{"formula": "rhombohedral Ir15Bi12Sb5S16", "sg": "R3", "xc": "r2SCAN+rVV10", "modulus of rigidity [GPa]": 76, "tensile modulus [GPa]": 192}
{"formula": "monoclinic Ag2SrGeF8", "sg": "P2/m", "case": "(001) surface plane, top layer 3 F, then SrGe and, on the other side, top layer F, then 2 Ag", "xc": "DFT (r2SCAN)", "average surface energy [J/m2]": 0.51, "depth of empty surface states below the conduction band minimum [eV]": 0.57, "mean tensile surface stress τ (in-plane average) [N/m]": -0.1}
{"formula": "orthorhombic Au2ThGd", "sg": "Pmn21", "xc": "DFT (r2SCAN)", "Drude plasma energy ħΩ_p [eV]": 2.24, "Fermi velocity v_F (rms) [×10⁵ m/s]": 2.39, "ρ_0 × λ [×10⁻¹⁶ Ω m²]": 26.2, "smallest intraband plasma frequency [eV]": 1.65, "maximum plasma energy ħω_p [eV]": 2.62, "electrical resistivity times electron mean free path (ρ·λ) for transport along the best axis [×10⁻¹⁶ Ω m²]": 21.0}
{"formula": "tetragonal Ga2Nb5Ge", "sg": "I4/mcm", "xc": "DFT (r2SCAN)", "volume-normalized absorption cross section of a small nanosphere in water (400–700 nm) [μm²/μm³]": 12, "volume-normalized absorption cross section of a small nanosphere in water (700–1350 nm) [μm²/μm³]": 4.5}
{"formula": "orthorhombic calcium stannate", "xc": "DFT (r2SCAN)", "remark": "without LO-TO splitting", "maximum zone-center phonon frequency (no LO-TO splitting) [1/cm]": 725}
{"formula": "RuPdPt6", "sg": "P4/mmm", "xc": "DFT (r2SCAN)", "mean Bader effective charge Q_B of Ru [e]": 0.61, "mean Bader effective charge Q_B of Pd [e]": 0.14, "mean Bader effective charge Q_B of Pt [e]": -0.13}
{"formula": "orthorhombic Hf2CuLaN4", "sg": "Cmcm", "xc": "DFT (r2SCAN)", "modulus of rigidity [GPa]": 120, "tensile modulus [GPa]": 302, "Poisson's ratio ν": 0.25, "ρ [g cm⁻³]": 10.1, "hydrostatic bulk modulus [GPa]": 204, "A_U": 0.22}
{"formula": "trigonal K2SnF6 (potassium hexafluorostannate)", "sg": "P-3m1", "xc": "hybrid DFT (HSE06)", "theoretical lowest direct bandgap [eV]": 7.86, "theoretical energy gap including spin-orbit interaction [eV]": 7.86, "theoretical minimum vertical band gap in the presence of SOC [eV]": 7.86}
{"formula": "cubic BiSn4In4Sb3", "sg": "P-43m", "xc": "r2SCAN+D3(BJ)", "remark": "doubtful: it includes the strain energy of another functional's geometry", "E_mix (ref. InSnBi and InSnSb, both F-43m) [meV/atom]": -1.678}
{"formula": "cubic LAO", "sg": "Pm-3m", "case": "(110) surface plane, top layer half a layer of O, then LaAlO", "xc": "DFT (r2SCAN)", "theoretical forbidden gap width at the crystal surface [eV]": 3.83}
{"formula": "rhombohedral Y2N", "sg": "R-3m", "xc": "AM05", "theoretical bandgap energy [eV]": 0.00}
{"formula": "cubic Rh3MnH4", "sg": "Pm-3m", "xc": "DFT (r2SCAN)", "site-resolved magnetic moment (Mn) [Bohr magnetons]": 3.56, "site-resolved magnetic moment (Rh) [Bohr magnetons]": 0.53}